Computed values

r2SCAN predicts that TmH2 (space group Fm-3m) has an electron-phonon coupling strength of 0.32, a relative contribution of the three lowest phonon branches to λ of 76 %, a superconducting transition temperature neglecting 4f magnetic moments of 0.00 K, an anisotropic-gap critical temperature with the 4f electrons treated as non-magnetic of 0.00 K, a phonon-enhanced Sommerfeld coefficient of 1.8 mJ/(K² mol of formula units) and an electronic density of states N(EF) for both spin directions of 0.19 per eV per atom.